Simulation summary

- FeAuZn6 [P4/mmm]: r2SCAN logarithmic derivative of the magnetic moment with respect to volume 0.82, B 116 GPa
- WAg [Pm-3m]: r2SCAN electronic density of states near the Fermi level (within about 0.2 eV) 1.188 states/eV per atom, mean carrier speed at the Fermi energy 3.897 10⁵ m/s
- MnIr6Al5 [Cmmm], (010) surface, ending in Ir2Al2 over MnIr2Al: r2SCAN work function Φ 5.13 eV
- m-HfO2, O vacancy, on the 4e position, fractional coordinates 0.43, 0.17, 0.66: HSE06 (remark: further charges may be stable) FWHM at 300 K of the luminescence from hole capture by a centre of charge +1 0.69 eV
- Mo1 P2 Ru3 [Pmc2_1]: r2SCAN C11 425 GPa, C12 171 GPa, C13 177 GPa, C22 491 GPa, C23 225 GPa, C33 395 GPa
- Fe1 Li4 O12 Te2 V1 [P1]: r2SCAN+U magnetic moment per atom 0.00 Bohr magnetons per atom
- Al3 Ba2 Pd4 [Cmce]: r2SCAN average Bader charge of Ba 1.15 e, average Bader charge of Pd -1.45 e, average Bader charge of Al 1.16 e
- Ag8 Ba1 Pd4 [I4/mmm]: r2SCAN incompressibility 96 GPa
- Cs5 O6 Re1 [C2/m]: r2SCAN DOS effective mass md* of the conduction band 1.8 m_e, 300 K effective density of conduction-band states NC 6.1e+19 cm⁻³, CB1–CB2 separation 0.19 eV, hole effective mass mh* 6.1 m_e, effective hole mass for density of states calculations 9.3 m_e, hole effective density of states (Nv) at 300 K 7.1e+20 cm⁻³
- F5 Lu1 Ni1 [C2/c]: WC maximum atom-resolved spin moment 1.706 μB
- Br4 Cr1 In1 [Cccm]: HSE06 maximum magnitude of the atomic-sphere moment μ(Cr) 3.58 μB
- orthorhombic CuTa2O6 [Pmmm]: r2SCAN+U absolute value of the spin moment μS at the Cu site (SOC included) 0.70 μB